First-principles data

Crystal, Space group, System, Method, Remark, Highest zone-center phonon [cm-1]
triclinic HfNb3PtIn, P1, -, r2SCAN, without LO-TO splitting, 227
orthorhombic Tl3H2F, Immm, at 1.5 GPa, MACE-MPA-0 (machine-learned potential), without LO-TO splitting, 442